1. tetragonal scheelite BiVO4: DFT (r2SCAN) gap slope with pressure -25.6 meV/GPa, calculated gap slope with log volume 3.57 eV, calculated least direct gap slope with log volume 2.98 eV, hydrostatic bulk modulus 139 GPa; vs measured: BiVO4 (C2/c): bulk modulus = 150 GPa
2. HfZrNi (space group Cm): DFT (r2SCAN) states at the Fermi level 0.91 per eV per atom
3. La2ScPt2 (space group P4/mbm, tetragonal): DFT (r2SCAN) nearest neighbours (La–Pt) 2.96 Å, nearest neighbours (Sc–Pt) 2.97 Å
4. GaP(100)–ZrN interface: DFT (r2SCAN) interface energy 1.46 J/m²